Q: What does r2SCAN give for Mn2Bi3 (space group R-3c, No. 167)?
A: The total magnetic moment is 7.09 μB per formula unit.

Task: estimate the r2SCAN result for AcNiIrInGa (space group P4/nmm, No. 129).
Answer: total spin moment per formula unit 0.00 μB

Task: estimate the r2SCAN result for Pb4Eu3BiO14 (space group R-3m, No. 166).
Answer: magnetic moment per formula unit 18.00 μB

Task: estimate the PBEsol result for MnFeCoNi (space group Pmm2, No. 25) (remark: another spin order may be lower).
Answer: total magnetic moment per formula unit 3.63 μB

Task: estimate the r²SCAN+rVV10 result for Rh3PdIn4 (space group I4/mmm, No. 139).
Answer: total magnetic moment per formula unit 0.00 μB

Q: What does r²SCAN+rVV10 give for Hf2S3 (space group C2/m, No. 12)?
A: The net moment is 0.00 μB/formula unit.

Q: What does r2SCAN give for TiGeAs (space group P4/nmm, No. 129)?
A: The magnetic moment per formula unit is 0.00 μB.

Q: What does r2SCAN give for HfW2B4 (space group Immm, No. 71)?
A: The net magnetic moment is 0.00 μB/formula unit.

Q: What does r²SCAN+rVV10 give for K6Po2Te (space group Immm, No. 71)?
A: The net moment per formula unit is 0.00 μB.

Q: What does r2SCAN give for ThPtGe (space group P63mc)?
A: The total magnetic moment is 0.00 μB per formula unit.

Q: What does PBEsol give for UB2 (space group P6/mmm)?
A: The magnetic moment is 0.00 μB per formula unit.

Q: What does r2SCAN give for NaSiBO4 (space group Pca21, No. 29)?
A: The magnetic moment is 0.00 μB/formula unit.

Q: What does r²SCAN+rVV10 give for Ag10Te (space group P4/nmm, No. 129)?
A: The total magnetic moment is 0.00 μB/formula unit.

Q: What does PBEsol give for Zr3Al3C5 (space group P-6m2, No. 187)?
A: The total magnetic moment per formula unit is 0.00 μB.

Q: What does PBEsol+SOC give for Rb2VMnF6 (space group Fm-3m)?
A: The magnetic moment is 2.00 μB/formula unit.

Task: estimate the r2SCAN result for Heusler Fe2MnSi.
Answer: magnetic moment per formula unit 0.00 μB

Q: What does r2SCAN give for SrZrNi10 (space group Pmmm)?
A: The total spin moment per formula unit is 3.91 μB.

Task: estimate the r2SCAN result for Pt2RhIn (space group I4/mmm, No. 139).
Answer: net magnetisation per formula unit 1.37 μB

Q: What does r2SCAN give for Fe3PdSb8 (space group P2/m, No. 10)?
A: The magnetic moment per formula unit is 0.00 μB.

Q: What does r2SCAN give for Zn4PS2Br (space group I-42m)?
A: The total magnetic moment is 0.00 μB/formula unit.

Task: estimate the r2SCAN result for Ca8NiZn2 (space group C2/m).
Answer: magnetic moment 0.28 μB per formula unit

Task: estimate the r2SCAN result for Sr6SnO8 (space group Fm-3m, No. 225).
Answer: magnetic moment 0.00 μB/formula unit

Task: estimate the r²SCAN+rVV10 result for Ba3Mn2O8 (space group R-3m) (remark: other calculations of this phase find no net moment).
Answer: magnetic moment per formula unit 4.00 μB

Task: estimate the r2SCAN result for NaYIrH6 (space group F-43m).
Answer: total magnetic moment 0.00 μB/formula unit

Task: estimate the r2SCAN result for AlZr3N5 (space group C2/m, No. 12).
Answer: net magnetisation per formula unit 0.00 μB

Q: What does HSEsol give for K8Ag8YBi7Cl40 (space group P-1, No. 2)?
A: The net magnetic moment is 0.00 μB per formula unit.

Task: estimate the r²SCAN+U result for NaNiRhCl6 (space group P-31c, No. 163).
Answer: total magnetic moment per formula unit 2.00 μB

Q: What does r²SCAN+rVV10 give for HgGeSe (space group P21/m, No. 11)?
A: The net moment is 0.00 μB/formula unit.

Task: estimate the HSE06 result for NdPa2O6 (space group P-3m1, No. 164) (remark: 4f moments left out; the magnetic order is undecided).
Answer: net magnetic moment 1.00 μB/formula unit

Task: estimate the PBE+U result for Eu3Pt7B2 (space group R-3m).
Answer: magnetic moment 21.11 μB per formula unit

Q: What does HSE06 give for BaGe2 (space group P4332, No. 212)?
A: The total spin moment is 0.00 μB/formula unit.

Q: What does r²SCAN+U give for Rb2TiVF6 (space group C2/m, No. 12) (remark: the magnetic order is undecided)?
A: The magnetic moment per formula unit is 1.0 μB.